Computed values

Se4Sn3Sr (Pm) was studied in HSE06 with spin–orbit coupling, where its Seebeck coefficient α at 600 K without doping equals -17 μV K⁻¹ and its Seebeck coefficient α at 900 K without doping equals -36 μV K⁻¹. Within HSE06 with spin–orbit coupling, Ag2AsCuO4 (P1) is found to have a S (undoped, highest-σ direction, 600 K) of -740 μV K⁻¹, a S (undoped, highest-σ direction, 900 K) of -528 μV K⁻¹, a Seebeck coeff. (intrinsic, 2nd most conductive direction, 600 K) of -539 μV K⁻¹, a Seebeck coeff. (intrinsic, 2nd most conductive direction, 900 K) of -404 μV K⁻¹, a Seebeck coefficient S of the undoped material at 600 K along the principal axis of lowest conductivity of -764 μV K⁻¹ and a Seebeck coefficient S of the undoped material at 900 K along the principal axis of lowest conductivity of -546 μV K⁻¹. Within HSE06 with spin–orbit coupling, BaBi2O5 (Cmcm) is found to have an intrinsic Saa(300 K) of 79 μV K⁻¹, an intrinsic Saa(600 K) of 17 μV K⁻¹, an intrinsic Saa(900 K) of 7 μV K⁻¹, a Seebeck coefficient along b at zero doping and T = 300 K of -83 μV K⁻¹, a Seebeck coefficient along b at zero doping and T = 600 K of -39 μV K⁻¹ and a Seebeck coefficient along b at zero doping and T = 900 K of -23 μV K⁻¹. Within r2SCAN with spin–orbit coupling, N2SZr2 (P-3m1) (remark: The undoped crystal's own electrons and holes change the coefficient by 10 μV/K or more up to 10¹⁸ per cm³ at 900 K, and the second set's often at heavier doping and lower temperature too. Those values hang on the gap, and on giving electrons and holes the same relaxation time. r2SCAN usually makes a gap too narrow. HSE06 gives these bands a gap of 1.42 eV) is found to have an intrinsic Saa(600 K) of -287 μV K⁻¹, an intrinsic Saa(900 K) of -237 μV K⁻¹, an intrinsic c-axis thermopower at 600 K of 288 μV K⁻¹ and an intrinsic c-axis thermopower at 900 K of 190 μV K⁻¹. AlCuSTe (I212121) was studied in r2SCAN with spin–orbit coupling (remark: The undoped crystal's own electrons and holes change the coefficient by 10 μV/K or more up to 10¹⁸ per cm³ at 900 K, and the second set's often at heavier doping and lower temperature too. Those values hang on the gap, and on giving electrons and holes the same relaxation time. r2SCAN usually makes a gap too narrow. HSE06 gives these bands a gap of 1.65 eV), where its intrinsic Saa(600 K) equals -412 μV K⁻¹, its intrinsic Saa(900 K) equals -288 μV K⁻¹, its Seebeck coefficient along b at zero doping and T = 600 K equals -486 μV K⁻¹, its Seebeck coefficient along b at zero doping and T = 900 K equals -335 μV K⁻¹, its intrinsic c-axis thermopower at 600 K equals -778 μV K⁻¹ and its intrinsic c-axis thermopower at 900 K equals -558 μV K⁻¹. alpha-AuSe (C2/m) was studied in r2SCAN with spin–orbit coupling (remark: The undoped crystal's own electrons and holes change the coefficient by 10 μV/K or more up to 10²¹ per cm³ at 300 K, up to 10²¹ at 600 K and up to 10²¹ at 900 K, and the second set's often at heavier doping and lower temperature too. Those values, of which some even have their sign reversed, hang on the overlap, and on giving electrons and holes the same relaxation time. r2SCAN can close a real gap. HSE06 gives these bands no gap), where its S (undoped, highest-σ direction, 600 K) equals -11 μV K⁻¹, its S (undoped, highest-σ direction, 900 K) equals -20 μV K⁻¹, its Seebeck coeff. (intrinsic, 2nd most conductive direction, 300 K) equals -6 μV K⁻¹, its Seebeck coeff. (intrinsic, 2nd most conductive direction, 600 K) equals -14 μV K⁻¹ and its Seebeck coeff. (intrinsic, 2nd most conductive direction, 900 K) equals -22 μV K⁻¹. AsPd2 (Cmc21) was studied in HSE06 with spin–orbit coupling, where its intrinsic Saa(300 K) equals -7 μV K⁻¹, its intrinsic Saa(600 K) equals -6 μV K⁻¹, its intrinsic Saa(900 K) equals -2 μV K⁻¹, its Seebeck coefficient along b at zero doping and T = 300 K equals -2 μV K⁻¹, its Seebeck coefficient along b at zero doping and T = 600 K equals 1 μV K⁻¹ and its Seebeck coefficient along b at zero doping and T = 900 K equals 6 μV K⁻¹. Within HSE06 with spin–orbit coupling, AgCdCuSe4Si (I-4) is found to have an intrinsic Saa(900 K) of -523 μV K⁻¹ and an intrinsic c-axis thermopower at 900 K of -543 μV K⁻¹. Within r2SCAN with spin–orbit coupling, HgMgTe2 (I-42d) is found to have a Seebeck coefficient α at 600 K without doping of -574 μV K⁻¹ and a Seebeck coefficient α at 900 K without doping of -368 μV K⁻¹. Within HSE06 with spin–orbit coupling, CdIn2Se4 (I-42m) is found to have a Seebeck coefficient α at 900 K without doping of -601 μV K⁻¹. Within r2SCAN with spin–orbit coupling, Cd2CuGaS4 (Cm) (remark: The undoped crystal's own electrons and holes change the coefficient by 10 μV/K or more up to 10¹⁸ per cm³ at 300 K, up to 10¹⁹ at 600 K and up to 10²⁰ at 900 K, and the second set's often at heavier doping and lower temperature too. Those values, of which some even have their sign reversed, hang on the gap, and on giving electrons and holes the same relaxation time. r2SCAN usually makes a gap too narrow. HSE06 gives these bands a gap of 1.13 eV) is found to have a S (undoped, highest-σ direction, 300 K) of -154 μV K⁻¹, a S (undoped, highest-σ direction, 600 K) of -78 μV K⁻¹, a S (undoped, highest-σ direction, 900 K) of -66 μV K⁻¹, a Seebeck coeff. (intrinsic, 2nd most conductive direction, 300 K) of -420 μV K⁻¹, a Seebeck coeff. (intrinsic, 2nd most conductive direction, 600 K) of -242 μV K⁻¹ and a Seebeck coeff. (intrinsic, 2nd most conductive direction, 900 K) of -195 μV K⁻¹. Cu3O4V (I-42m) was studied in HSE06 with spin–orbit coupling, where its Seebeck coefficient α at 900 K without doping equals -585 μV K⁻¹. BaCu7K3S6 (C2/m) was studied in r2SCAN with spin–orbit coupling (remark: The undoped crystal's own electrons and holes change the coefficient by 10 μV/K or more up to 10¹⁸ per cm³ at 300 K, up to 10¹⁹ at 600 K and up to 10²⁰ at 900 K, and the second set's often at heavier doping and lower temperature too. Those values, of which some even have their sign reversed, hang on the gap, and on giving electrons and holes the same relaxation time. r2SCAN usually makes a gap too narrow. HSE06 gives these bands a gap of 1.12 eV), where its Seebeck coefficient α at 300 K without doping equals -222 μV K⁻¹, its Seebeck coefficient α at 600 K without doping equals -134 μV K⁻¹ and its Seebeck coefficient α at 900 K without doping equals -106 μV K⁻¹. Within r2SCAN with spin–orbit coupling, BiSTe (C2/m) (remark: The undoped crystal's own electrons and holes change the coefficient by 10 μV/K or more up to 10²⁰ per cm³ at 300 K, up to 10²⁰ at 600 K and up to 10²¹ at 900 K, and the second set's often at heavier doping and lower temperature too. Those values, of which some even have their sign reversed, hang on the overlap, and on giving electrons and holes the same relaxation time. r2SCAN can close a real gap. HSE06 gives these bands no gap) is found to have a S (undoped, highest-σ direction, 300 K) of -118 μV K⁻¹, a S (undoped, highest-σ direction, 600 K) of -165 μV K⁻¹, a S (undoped, highest-σ direction, 900 K) of -168 μV K⁻¹, a Seebeck coeff. (intrinsic, 2nd most conductive direction, 300 K) of 46 μV K⁻¹, a Seebeck coeff. (intrinsic, 2nd most conductive direction, 600 K) of 79 μV K⁻¹ and a Seebeck coeff. (intrinsic, 2nd most conductive direction, 900 K) of 100 μV K⁻¹. Within r2SCAN with spin–orbit coupling, CoGeS (P21/c) (remark: The undoped crystal's own electrons and holes change the coefficient by 10 μV/K or more up to 10¹⁸ per cm³ at 300 K, up to 10²⁰ at 600 K and up to 10²⁰ at 900 K, and the second set's often at heavier doping and lower temperature too. Those values hang on the gap, and on giving electrons and holes the same relaxation time. r2SCAN usually makes a gap too narrow. HSE06 gives these bands a gap of 0.39 eV) is found to have a S (undoped, highest-σ direction, 300 K) of 289 μV K⁻¹, a S (undoped, highest-σ direction, 600 K) of 179 μV K⁻¹, a S (undoped, highest-σ direction, 900 K) of 134 μV K⁻¹, a Seebeck coeff. (intrinsic, 2nd most conductive direction, 300 K) of 312 μV K⁻¹, a Seebeck coeff. (intrinsic, 2nd most conductive direction, 600 K) of 177 μV K⁻¹ and a Seebeck coeff. (intrinsic, 2nd most conductive direction, 900 K) of 28 μV K⁻¹. Within r2SCAN with spin–orbit coupling, kesterite-type Ag2GeSe4Zn (remark: The undoped crystal's own electrons and holes change the coefficient by 10 μV/K or more up to 10¹⁹ per cm³ at 900 K, and the second set's often at heavier doping and lower temperature too. Those values, of which some even have their sign reversed, hang on the gap, and on giving electrons and holes the same relaxation time. r2SCAN usually makes a gap too narrow. HSE06 gives these bands a gap of 1.23 eV) is found to have a Seebeck coefficient α at 600 K without doping of -398 μV K⁻¹ and a Seebeck coefficient α at 900 K without doping of -276 μV K⁻¹. HoP5 (P21/m) was studied in HSE06, where its Seebeck coefficient S of the undoped material at 300 K along the principal axis of lowest conductivity equals 356 μV K⁻¹, its Seebeck coefficient S of the undoped material at 600 K along the principal axis of lowest conductivity equals 104 μV K⁻¹ and its Seebeck coefficient S of the undoped material at 900 K along the principal axis of lowest conductivity equals 9 μV K⁻¹. Within HSE06 with spin–orbit coupling, AsBa2SbSn (P21/m) is found to have a Seebeck coefficient α at 300 K without doping of -284 μV K⁻¹, a Seebeck coefficient α at 600 K without doping of -182 μV K⁻¹ and a Seebeck coefficient α at 900 K without doping of -152 μV K⁻¹. La2MgS5Zn (Cmc21) was studied in r2SCAN with spin–orbit coupling, where its Seebeck coefficient α at 900 K without doping equals -314 μV K⁻¹. As2Se2Te (R-3m) was studied in r2SCAN with spin–orbit coupling (remark: The undoped crystal's own electrons and holes change the coefficient by 10 μV/K or more up to 10¹⁹ per cm³ at 600 K and up to 10²⁰ at 900 K, and the second set's often at heavier doping and lower temperature too. Those values, of which some even have their sign reversed, hang on the gap, and on giving electrons and holes the same relaxation time. r2SCAN usually makes a gap too narrow. HSE06 gives these bands a gap of 0.52 eV), where its Seebeck coefficient α at 300 K without doping equals -269 μV K⁻¹, its Seebeck coefficient α at 600 K without doping equals -151 μV K⁻¹ and its Seebeck coefficient α at 900 K without doping equals -110 μV K⁻¹. Within HSE06 with spin–orbit coupling, InSSeY (P-6m2) is found to have a Seebeck coefficient α at 600 K without doping of 528 μV K⁻¹ and a Seebeck coefficient α at 900 K without doping of 378 μV K⁻¹. CdHgSe2 (Pmn21) was studied in r2SCAN with spin–orbit coupling (remark: The undoped crystal's own electrons and holes change the coefficient by 10 μV/K or more up to 10¹⁸ per cm³ at 300 K, up to 10¹⁹ at 600 K and up to 10²⁰ at 900 K, and the second set's often at heavier doping and lower temperature too. Those values, of which some even have their sign reversed, hang on the gap, and on giving electrons and holes the same relaxation time. r2SCAN usually makes a gap too narrow. HSE06 gives these bands a gap of 0.56 eV), where its intrinsic Saa(300 K) equals -167 μV K⁻¹, its intrinsic Saa(600 K) equals -114 μV K⁻¹, its intrinsic Saa(900 K) equals -98 μV K⁻¹, its Seebeck coefficient along b at zero doping and T = 300 K equals -183 μV K⁻¹, its Seebeck coefficient along b at zero doping and T = 600 K equals -124 μV K⁻¹ and its Seebeck coefficient along b at zero doping and T = 900 K equals -108 μV K⁻¹. Ba3AlP3 (Cmce) was studied in HSE06 with spin–orbit coupling, where its intrinsic Saa(900 K) equals -593 μV K⁻¹ and its intrinsic c-axis thermopower at 900 K equals -333 μV K⁻¹. Within HSE06 with spin–orbit coupling, O2Sc2Te (I4/mmm) is found to have a Seebeck coefficient α at 300 K without doping of 526 μV K⁻¹, a Seebeck coefficient α at 600 K without doping of 306 μV K⁻¹ and a Seebeck coefficient α at 900 K without doping of 232 μV K⁻¹. orthorhombic AgInSe2 was studied in HSE06 with spin–orbit coupling, where its intrinsic Saa(600 K) equals -585 μV K⁻¹, its intrinsic Saa(900 K) equals -416 μV K⁻¹, its Seebeck coefficient along b at zero doping and T = 600 K equals -697 μV K⁻¹, its Seebeck coefficient along b at zero doping and T = 900 K equals -471 μV K⁻¹, its intrinsic c-axis thermopower at 600 K equals -710 μV K⁻¹ and its intrinsic c-axis thermopower at 900 K equals -471 μV K⁻¹. AsCuSiZr (P4/nmm) was studied in r2SCAN with spin–orbit coupling (remark: The undoped crystal's own electrons and holes change the coefficient by 10 μV/K or more up to 10²¹ per cm³ at 300 K, up to 10²¹ at 600 K and up to 10²¹ at 900 K, and the second set's often at heavier doping and lower temperature too. Those values, of which some even have their sign reversed, hang on the overlap, and on giving electrons and holes the same relaxation time. r2SCAN can close a real gap. HSE06 gives these bands no gap), where its Seebeck coefficient α at 600 K without doping equals -14 μV K⁻¹ and its Seebeck coefficient α at 900 K without doping equals -18 μV K⁻¹. Within r2SCAN with spin–orbit coupling, BeNaSb (P63/mmc) (remark: The undoped crystal's own electrons and holes change the coefficient by 10 μV/K or more up to 10¹⁸ per cm³ at 900 K, and the second set's often at heavier doping and lower temperature too. Those values hang on the gap, and on giving electrons and holes the same relaxation time. r2SCAN usually makes a gap too narrow. HSE06 gives these bands a gap of 1.27 eV) is found to have an intrinsic Saa(600 K) of 366 μV K⁻¹, an intrinsic Saa(900 K) of 220 μV K⁻¹ and an intrinsic c-axis thermopower at 900 K of -737 μV K⁻¹. Ba2CaO6Pd3 (Fmmm) was studied in r2SCAN with spin–orbit coupling, where its Seebeck coefficient α at 900 K without doping equals -173 μV K⁻¹. Within r2SCAN with spin–orbit coupling, O6PtSr2Ti (I4/m) (remark: The undoped crystal's own electrons and holes change the coefficient by 10 μV/K or more up to 10¹⁸ per cm³ at 900 K, and the second set's often at heavier doping and lower temperature too. Those values hang on the gap, and on giving electrons and holes the same relaxation time. r2SCAN usually makes a gap too narrow. HSE06 gives these bands a gap of 2.48 eV) is found to have an intrinsic Saa(600 K) of -953 μV K⁻¹, an intrinsic Saa(900 K) of -650 μV K⁻¹ and an intrinsic c-axis thermopower at 900 K of -348 μV K⁻¹. Ba2NO3Ta (Cmcm) was studied in r2SCAN with spin–orbit coupling, where its intrinsic Saa(900 K) equals -591 μV K⁻¹, its Seebeck coefficient along b at zero doping and T = 900 K equals -395 μV K⁻¹ and its intrinsic c-axis thermopower at 900 K equals -187 μV K⁻¹. AgHgSbSe2 (P21/m) was studied in r2SCAN with spin–orbit coupling (remark: The undoped crystal's own electrons and holes change the coefficient by 10 μV/K or more up to 10¹⁸ per cm³ at 300 K, up to 10¹⁹ at 600 K and up to 10²⁰ at 900 K, and the second set's often at heavier doping and lower temperature too. Those values, of which some even have their sign reversed, hang on the gap, and on giving electrons and holes the same relaxation time. r2SCAN usually makes a gap too narrow. HSE06 gives these bands a gap of 0.33 eV), where its Seebeck coefficient α at 600 K without doping equals -79 μV K⁻¹ and its Seebeck coefficient α at 900 K without doping equals -73 μV K⁻¹. CdSeTe4Zn4 (Imm2) was studied in HSE06 with spin–orbit coupling, where its intrinsic Saa(900 K) equals -504 μV K⁻¹, its Seebeck coefficient along b at zero doping and T = 900 K equals -768 μV K⁻¹ and its intrinsic c-axis thermopower at 900 K equals -645 μV K⁻¹.